Calculated properties

formula	symmetry	theory	entropy S at T = 298.15 K [J/(mol K)]
delafossite CoCuO$_2$	-	DFT (PBEsol)	68.28
AsPSc$_2$	R-3m	DFT (r2SCAN)	105.84